{"compound": "Rb₂TlMn₂F₇", "space_group": "I4/mmm", "method": "r²SCAN+U", "hole mass (in the ab plane) [m_e]": 28}
{"compound": "CsNaVTe₃", "space_group": "Cmcm", "method": "r²SCAN+rVV10", "net moment [μB/atom]": 0.00}
{"compound": "La₅MgIn₃", "space_group": "P6₃/mcm", "method": "r2SCAN", "states at the Fermi level per eV per atom of its element (La 5d)": 0.91, "states at the Fermi level per eV per atom of its element (La 4f)": 0.091, "states at the Fermi level per eV per atom of its element (In 5s)": 0.017, "states at the Fermi level per eV per atom of its element (In 5p)": 0.35}
{"compound": "P4/nmm HfSiS(001) on P-4m2 InGaSb2(100) [zincblende (110)]", "method": "r²SCAN+rVV10", "shortest distance across [Å]": 3.41, "interface dipole [eV]": 0.30}
{"compound": "SrNb₂V₂O₁₁", "space_group": "Cm", "system": "V 2p level, reference: vanadium, in space group 229", "method": "r2SCAN", "binding energy from the valence band top [eV]": 514.26, "binding energy shift [eV]": 2.16, "initial state part of the shift [eV]": 0.17, "screening part of the shift [eV]": 1.99}
{"compound": "PrSCl", "space_group": "P4/nmm", "system": "+2.4% shear strain between [110] and [001]", "method": "PBEsol", "theoretical band gap [eV]": 0.00}
{"compound": "C₃₄H₂₄N₆O₁₀Zn₂", "space_group": "P1̄", "method": "r²SCAN+rVV10", "elastic constant (C44) [GPa]": 18.6, "elastic constant (C55) [GPa]": 2.8, "elastic constant (C66) [GPa]": 5.9, "elastic constant (C14) [GPa]": 3.3, "elastic constant (C15) [GPa]": 0.0, "elastic constant (C16) [GPa]": -2.0}
{"compound": "Zr₂N₂S", "space_group": "P6₃/mmc", "method": "r2SCAN", "Frohlich coupling (hole)": 0.71, "Frohlich coupling (electron)": 0.68}
{"compound": "Mg₃Al₁₄O₂₄", "space_group": "Cm", "method": "r2SCAN", "largest longitudinal e [C/m²]": 0.23, "largest longitudinal d [pC/N]": 0.7, "largest shear d [pC/N]": 1.2, "size of hydrostatic d [pC/N]": 0.4, "largest longitudinal g [mV m/N]": 9.8, "largest thickness coupling k2 [%]": 0.2}
{"compound": "TiSn3Se8", "space_group": "P2/m", "method": "HSE06+D3(BJ)", "volume [Å³/atom]": 23.7}
{"compound": "Pd₂P", "space_group": "Cmc2₁", "method": "HSEsol", "density of states within about 0.4 eV of the Fermi level [states/eV per atom]": 0.225}
{"compound": "monoclinic yttrium oxytungstate", "system": "(013) surface plane", "method": "r2SCAN", "remark": "may be polar", "surface energy [J/m2]": 1.16}